[HSE06+D3] Mg2SbAsSe6 (R3): calculated band gap = 2.18 eV
[r²SCAN+rVV10] Gd4CoAt5 (P-1): states at Fermi level with spin-orbit coupling = 0.14 per eV per atom
[r²SCAN+U] MnV3O8 (C2): field gradient Vzz (Mn) = -0.78 ×10²¹ V/m², field gradient's asymmetry (Mn) = 0.12, quadrupole coupling size (Mn) = 6.24 MHz, highest NQR line (Mn) = 1.87 MHz
[r²SCAN+rVV10] MgAuSb (I-4c2), (100) surface: surface energy = 0.74 J/m2